Simulation summary

crystal & space group & functional & effective mass of electrons at an angle of 10° to [11̄0] [mₑ] & effective mass of electrons at an angle of 25° to [101̄] [mₑ] & effective mass of electrons at an angle of 13° to [011] [mₑ] \\
\hline
triclinic C₃H₁₁NO₇P₂Zn & P1̄ & r2SCAN+rVV10 & 0.61 & 0.75 & 0.78 \\